| crystal | space group | functional | reflectance (450 nm) [%] | reflectance (550 nm) [%] | reflectance (633 nm) [%] | reflectance (650 nm) [%] |
|---|---|---|---|---|---|---|
| CaPt2Ti2 | I4/mmm | r2SCAN meta-GGA | 42 | 47 | 46 | 46 |
| GeNb | P213 | r2SCAN meta-GGA | 46 | 48 | 53 | 53 |
| BiGeSc4Se2 | P2/m | r2SCAN meta-GGA | 38 | 42 | 42 | 42 |
| Nb3Sb2Ti3 | R32 | r2SCAN meta-GGA | 53 | 57 | 57 | 57 |
| Cu4PdS4 | I-42m | r2SCAN meta-GGA | 26 | 30 | 60 | 61 |
| GeSc | I41/amd | r2SCAN meta-GGA | 47 | 46 | 48 | 49 |
| LaCu11Al | C2/m | r2SCAN meta-GGA | 55 | 61 | 71 | 73 |
| TiSe | Pnma | r2SCAN meta-GGA | 37 | 48 | 47 | 47 |
| Ag3Zn2Al2 | P-1 | r2SCAN meta-GGA | 77 | 76 | 75 | 75 |
| Al5AuLaNi | Imm2 | r2SCAN meta-GGA | 59 | 61 | 58 | 58 |
| BaIn3Ge | I4mm | r2SCAN meta-GGA | 63 | 63 | 61 | 61 |
| Rh5Ta2Ti | Pbam | r2SCAN meta-GGA | 56 | 52 | 54 | 54 |
| Ga3La2PtZn4 | P-4m2 | r2SCAN meta-GGA | 52 | 58 | 58 | 58 |
| Ga2Ru3Sc2 | C2/m | r2SCAN meta-GGA | 48 | 53 | 57 | 58 |
| BaAg4F12 | Im-3m | r2SCAN meta-GGA | 56 | 82 | 81 | 81 |
| Cu2Si4Zr3 | C2/m | r2SCAN meta-GGA | 49 | 50 | 52 | 52 |